{"formula": "O3Rb", "sg": "P21", "xc": "DFT-r2SCAN", "Psp [μC cm⁻²]": 12.3, "barrier height for polarisation switching, upper bound [meV atom⁻¹]": 30.8, "upper bound on the polar well depth [meV atom⁻¹]": 17.8, "upper bound on the ideal switching field [MV/cm]": 87.0, "excess energy of the non-polar reference phase over the polar crystal [meV atom⁻¹]": 17.8}
{"formula": "ordered Cd0.5Zn0.5O", "sg": "Pmc21", "xc": "r²SCAN, at 0 K, by one route", "Psp [μC cm⁻²]": 54.6}
{"formula": "Cu3La4MoO12", "sg": "P21/m", "xc": "DFT-r2SCAN", "Psp [μC cm⁻²]": 0.0}
{"formula": "O7SrTi2Zn2", "sg": "Imm2", "xc": "DFT-r2SCAN", "Psp [μC cm⁻²]": 98.7, "barrier height for polarisation switching, upper bound [meV atom⁻¹]": 23.3, "upper bound on the polar well depth [meV atom⁻¹]": 20.4, "upper bound on the ideal switching field [MV/cm]": 13.6, "excess energy of the non-polar reference phase over the polar crystal [meV atom⁻¹]": 20.4}